{"formula": "Ca2ScGaO", "sg": "P4/mmm", "xc": "r2SCAN meta-GGA", "hull distance [meV atom⁻¹]": 81, "energy of cohesion [eV/atom]": 4.28, "density of states at the Fermi level [per eV per atom]": 0.15, "band-structure Sommerfeld coefficient γ_band [mJ/(mol K²)]": 1.75, "volumetric mass density [g/cc]": 3.57}
{"formula": "Y2Ni3AlGe4", "sg": "P-4m2", "xc": "PBEsol+DMFT", "Sommerfeld coefficient [mJ/(mol K²)]": 9.12}
{"formula": "monoclinic KDy₂Cl₇", "sg": "P2₁/c, #14", "xc": "r2SCAN+rVV10", "vib. entropy (50 K) [J/(mol K)]": 58, "vib. entropy (100 K) [J/(mol K)]": 145, "vib. entropy (200 K) [J/(mol K)]": 282, "vib. entropy (298 K) [J/(mol K)]": 373, "vib. entropy (600 K) [J/(mol K)]": 543, "vib. entropy (1000 K) [J/(mol K)]": 669}
{"formula": "orthorhombic Y₃NiSn₂", "sg": "Pnma, #62", "xc": "PBEsol+DMFT at 600 K with a fixed double counting", "percentage of magnetic-ion-derived states at the poorer edge of the DMFT gap Eg, reported as 0 if Eg is zero or set by a wide band [%]": 0.00, "electronic heat capacity coefficient by DMFT [mJ/(mol K²)]": 9.48}
{"formula": "tetragonal Sc₄CoNi₃", "sg": "P4/mmm, #123", "xc": "r2SCAN meta-GGA", "hull distance [meV atom⁻¹]": 4, "energy of cohesion [eV/atom]": 4.78, "density of states at the Fermi level [per eV per atom]": 0.50, "band-structure Sommerfeld coefficient γ_band [mJ/(mol K²)]": 9.44, "volumetric mass density [g/cc]": 5.52}
{"formula": "trigonal Sr₉In₃O₂", "sg": "P3̄m1, #164", "xc": "r2SCAN meta-GGA", "hull distance [meV atom⁻¹]": 29, "energy of cohesion [eV/atom]": 3.19, "density of states at the Fermi level [per eV per atom]": 0.63, "band-structure Sommerfeld coefficient γ_band [mJ/(mol K²)]": 20.7, "volumetric mass density [g/cc]": 4.37}
{"formula": "hexagonal Ce₂PdSi₃", "sg": "P6/mmm, #191", "xc": "r2SCAN meta-GGA", "hull distance [meV atom⁻¹]": 0.0, "energy of cohesion [eV/atom]": 5.28, "density of states at the Fermi level [per eV per atom]": 0.66, "band-structure Sommerfeld coefficient γ_band [mJ/(mol K²)]": 9.36, "volumetric mass density [g/cc]": 6.20}
{"formula": "Ag6ZnGa2", "sg": "C2/m", "xc": "r2SCAN meta-GGA", "hull distance [meV atom⁻¹]": 48, "energy of cohesion [eV/atom]": 2.69, "density of states at the Fermi level [per eV per atom]": 0.24, "band-structure Sommerfeld coefficient γ_band [mJ/(mol K²)]": 5.13, "volumetric mass density [g/cc]": 9.45}
{"formula": "tetragonal TiIrO₄(1 1 0) surface", "sg": "I4₁md, #109", "case": "6.9 Å thick film", "xc": "PBEsol+DMFT", "Sommerfeld coefficient [mJ/(mol K²)]": 8.646}
{"formula": "InN", "xc": "r2SCAN meta-GGA", "constant-volume heat capacity at 50 K [J/(mol K)]": 9.0, "constant-volume heat capacity at 100 K [J/(mol K)]": 18.8, "constant-volume heat capacity at 200 K [J/(mol K)]": 31.2, "constant-volume heat capacity at 298 K [J/(mol K)]": 38.8, "constant-volume heat capacity at 600 K [J/(mol K)]": 46.6, "constant-volume heat capacity at 1000 K [J/(mol K)]": 48.6, "observed": "heat capacity 41.87 J/(mol K) (wurtzite, 300 K)"}
{"formula": "tetragonal La₂Pt₃Zn₄Ga", "sg": "P4̄m2, #115", "xc": "r2SCAN meta-GGA", "hull distance [meV atom⁻¹]": 58, "energy of cohesion [eV/atom]": 4.16, "density of states at the Fermi level [per eV per atom]": 0.48, "band-structure Sommerfeld coefficient γ_band [mJ/(mol K²)]": 11.4, "volumetric mass density [g/cc]": 10.27, "ΔHf (incl. SOC) [eV/atom]": -0.779}
{"formula": "monoclinic KBaBO₃", "sg": "C2/m, #12", "xc": "r2SCAN+rVV10, harmonic, at constant volume", "CV(298 K) from r2SCAN harmonic phonons [J/(mol K)]": 109.8}
{"formula": "orthorhombic BaYAgTe₃", "sg": "Cmcm, #63", "xc": "r2SCAN+rVV10", "constant-volume heat capacity at 50 K [J/(mol K)]": 83.4, "constant-volume heat capacity at 100 K [J/(mol K)]": 126.0, "constant-volume heat capacity at 200 K [J/(mol K)]": 142.8, "constant-volume heat capacity at 298 K [J/(mol K)]": 146.4, "constant-volume heat capacity at 600 K [J/(mol K)]": 148.8, "constant-volume heat capacity at 1000 K [J/(mol K)]": 149.4}
{"formula": "monoclinic ZrTiGaC", "sg": "Pm, #6", "case": "superlattice, 1/1 stacking", "xc": "PBEsol+DMFT", "Sommerfeld coefficient [mJ/(mol K²)]": 4.040}
{"formula": "tetragonal HfNi₄As₄", "sg": "I4₁/amd, #141", "xc": "PET-OMat, harmonic, on a structure that the potential relaxed and DFT didn't", "MLIP ratio of the top to the bottom of the first phonon gap (1 if gapless)": 1, "EZP (ML potential) [meV atom⁻¹]": 30.5, "vibrational entropy at 298 K from a machine-learning potential [J/(mol K)]": 306.9}
{"formula": "hexagonal VTe₂", "sg": "P6̄m2, #187", "xc": "PBEsol+DMFT", "Sommerfeld coefficient [mJ/(mol K²)]": 20.697}